[r²SCAN] SrZnGe in P6̄m2, hexagonal: volume of the conventional unit cell (18 atoms) = 442.8 Å³
[GGA-PBEsol] MgScZn2 in Fm-3m: volume of the unit cell = 273.8 Å³, number of formula units Z = 4
[r²SCAN] Hf₅Fe in C2/m, monoclinic: cell volume V = 238.6 Å³, number of atoms in the cell = 12, volume per atom = 19.88 Å³
[GGA-PBE] CuAlSn in I4mm, tetragonal: conventional cell volume = 111.1 Å³, number of formula units Z = 2
[DFT-LDA] InC in P6₃mc, hexagonal: cell volume V = 65.35 Å³, number of formula units Z = 2, volume per atom = 16.34 Å³
[vdW-DF3-opt1] Sc₄Nb₄Sn₃Ge in I4mm, tetragonal: cell volume V (24 atoms) = 490.0 Å³
[DFT-LDA] Au₄Cu in I4/mmm, tetragonal: volume of the unit cell (10 atoms) = 156.4 Å³
[vdW-DF2] In3Ag2Co2Sb3 in P3m1: conventional cell volume (Z = 1) = 259.3 Å³
[DFT-LDA] In₂AsSb in P4̄m2, tetragonal: volume of the unit cell = 122.1 Å³, number of formula units Z = 1
[r²SCAN] Hf₂Co₁₇ in R3̄m, rhombohedral: cell volume V (hexagonal axes, 57 atoms) = 680.0 Å³, volume per atom = 11.93 Å³
[r²SCAN] ZrZnAl₂ in P4/mmm, tetragonal: cell volume V = 66.86 Å³, number of formula units Z = 1
[HSE] NbIn in R-3m: unit cell volume (hexagonal axes, 18 atoms) = 372.7 Å³